Compound & Method & Remark & Result \\
\hline
F-43m AlP(110) on F-43m GaAs(110) & r2SCAN+rVV10 with dielectric-dependent hybrid r2SCAN band edges & this method missed its lab check & conduction band offset (AlP relative to GaAs) -0.11 eV \\
tetragonal CdGeAs$_2$(101) on tetragonal AgAlSe$_2$(101), lattice match 2 & r2SCAN+rVV10 with HSE06 band edges & this method missed its lab check & conduction band offset (CdGeAs$_2$ relative to AgAlSe$_2$) -1.19 eV \\
P-3m1 CaMg2Sb2(0001) on P63/mmc K3Bi(0001) & r2SCAN+rVV10 with HSE06 band edges & - & conduction band offset (CaMg$_2$Sb$_2$ relative to K$_3$Bi) 0.68 eV \\
cubic ZnSe(110) on cubic ZnS(110) & r2SCAN+rVV10 with dielectric-dependent hybrid r2SCAN band edges & this method missed its lab check & conduction band offset (ZnSe relative to ZnS) -0.46 eV \\
cubic ScNiSb(100) on hexagonal SrAgP(10$\bar{1}$0) & r2SCAN+rVV10 with HSE06 band edges & - & conduction band offset (ScNiSb relative to SrAgP) -0.52 eV \\